DFT results

formula & space group & theory & calculated onset above band gap [eV] & onset of direct absorption at 10 per μm [eV] & direct absorption at 589 nm [per μm] & efficiency of an ideal solar cell 0.5 μm thick by direct absorption [%] \\
\hline
Rb2HfTeS2 & Cmcm & r2SCAN+rVV10 shifted to the HSE06 gap & 0.50 & 2.92 & 0.00 & 8.9 \\
K3La3PaS8 & R-3m & r2SCAN+rVV10 shifted to the HSE06 gap & 0.20 & 4.61 & 1.2 & 16.3 \\